Computed values

We ran r2SCAN on LaGe2NbO8 [No. 82] and found that its unit cell volume (Z = 2) is 272.6 Å³.
When TiPtAu [No. 107] is calculated with r2SCAN, the unit-cell volume (6 atoms) is 97.06 Å³ and the volume per atom is 16.18 Å³.